Computed values

| compound | space group | case | theory | remark | result |
|---|---|---|---|---|---|
| CaMnSi | P4/nmm | - | r2SCAN+rVV10 | - | bandgap pressure coefficient αP -32.8 meV/GPa; calculated change in band gap per unit volumetric strain 1.96 eV; calculated logarithmic volume derivative of the minimum direct bandgap 1.92 eV; logarithmic derivative of the magnetic moment with respect to volume 0.41; bulk modulus (K) 59.8 GPa |
| tetragonal Ag₃InAl₂Se₆ | I4̄, tetragonal | - | r2SCAN and r2SCAN+rVV10 | - | wavenumber of the highest-lying longitudinal polar phonon 381 1/cm |
| monoclinic Mg₄GeSe₄S | Cm, monoclinic | - | r2SCAN | - | CBM effective mass 0.15 m_e |
| RbNa4I5 | C2/m | (010) surface, 4.6 Å film | HSE03 | - | E_vac − E_CBM 1.92 eV |
| BiSb3S3 | R-3m | - | r2SCAN+D3(BJ) | - | V/N 27.0 Å³/atom |
| orthorhombic Y₃AsS₂ | Immm, orthorhombic | - | r2SCAN | - | fraction of daylight transmitted by a 10-nm-thick film 86 %; hyperbolic bandwidth 0.00 eV; mean imaginary dielectric constant ε₂ due to interband transitions at wavelengths of 800 to 2500 nm 2.3 |
| monoclinic C₅H₁₁KO₈S | P2₁, monoclinic | - | r2SCAN+rVV10 | - | energy separation between the two highest valence bands 0.00 eV |
| MgSnVCl6 | P-31c | - | r2SCAN+U | - | mean Bader effective charge QB of Mg 1.74 e; mean Bader effective charge QB of Sn 1.40 e; mean Bader effective charge QB of V 1.46 e; mean Bader effective charge QB of Cl -0.77 e |
| Li2WO3(TeO3) | P21/c | - | B3LYP | - | ΔHf -2.01 eV/atom |
| LaCuIrGe2 | I-4m2 | Co substituting for Ir, 1 in 5 | r2SCAN | - | DOS near EF (about ±0.4 eV) 0.568 states/eV per atom; near-EF spin polarization -3.03 %; total spin magnetic moment of the cell 1.677 μ_B; largest on-site spin moment 1.693 μ_B |
| monoclinic Pd₅Au₄ | C2/m, monoclinic | - | r2SCAN | - | C46 1.8 GPa |
| tetragonal YSi₂(001) grown on cubic CdS(110) | - | - | r2SCAN+rVV10 | this method failed a lab check: work of separation | ideal work of separation (W_sep) 0.740 J m⁻² |
| BaMg8Ag4 | I4/mmm | - | r2SCAN | - | mean Bader effective charge QB of Ba 1.00 e; mean Bader effective charge QB of Mg 1.04 e; mean Bader effective charge QB of Ag -2.32 e |
| orthorhombic SrCu₂O₃ | Pmmn, orthorhombic | - | PBEsol | - | DOS near EF (about ±0.4 eV) 0.303 states/eV per atom |
| cubic PtBiSb | P2₁3, cubic | - | r2SCAN+rVV10 | - | G-modulus 49 GPa; tensile modulus 128 GPa |
| monoclinic Y₂MgTe₄ | C2/m, monoclinic | - | r2SCAN + SOC | The undoped crystal's own electrons and holes change the coefficient by 10 μV/K or more up to 10¹⁸ per cm³ at 900 K, and the second set's often at heavier doping and lower temperature too. Those values hang on the gap, and on giving electrons and holes the same relaxation time. r2SCAN usually makes a gap too narrow. HSE06 gives these bands a gap of 1.25 eV | Seebeck coefficient at zero doping and 600 K with 1/τ(E) ∝ DOS(E) 587 μV/K; Seebeck coefficient at zero doping and 900 K with 1/τ(E) ∝ DOS(E) 377 μV/K |
| monoclinic MgBeHg₄S₆ | Cm, monoclinic | - | r2SCAN | - | CBM effective mass 0.15 m_e |
| Ti6Co5 | Cmmm | - | r2SCAN | - | bulk elastic modulus 141 GPa |
| HfW2O8 | P213 | - | r2SCAN | - | C11 160 GPa; C12 73.7 GPa; C44 29.5 GPa |
| orthorhombic BaGa₄O₇ | Pmn2₁, orthorhombic | holes | r2SCAN + SOC | - | maximum PF/τ at room temperature 7.3 ×10¹⁰ W/(m K² s); maximum PF/τ at 600 K 9.1 ×10¹⁰ W/(m K² s); maximum PF/τ at 900 K 9.4 ×10¹⁰ W/(m K² s) |
| tetragonal Co₂CuAl₃ | P4/mmm, tetragonal | (100) in-plane biaxial strain of -0.75% | PET-OMat-S (machine-learned potential) | - | strain energy 0.923 meV per atom; average in-plane stress (tensile positive) -1.596 GPa |
| cubic BaSr₃Pd | Pm3̄m, cubic | - | PBEsol | - | Poisson's ratio (Voigt–Reuss–Hill average) 0.267; polycrystalline longitudinal elastic wave velocity vl 3.034 km/s; transverse wave speed cT in a polycrystalline solid 1.710 km/s; Debye temperature from elastic constants 160.6 K |
| LiCa2NSe | P4/mmm | - | r2SCAN shifted to the HSE06 gap | - | refractive index perpendicular to the c axis at 589 nm 2.57; refractive index for 589 nm light polarised parallel to the c-axis 2.33 |
| tetragonal Cr₂FeIr₉ | P4/mmm, tetragonal | - | r2SCAN + SOC | - | Cr orbital moment for magnetization along the c axis 0.083 μ_B; Fe orbital moment for magnetization along the c axis 0.085 μ_B; Cr orbital moment for magnetization along the a axis 0.071 μ_B |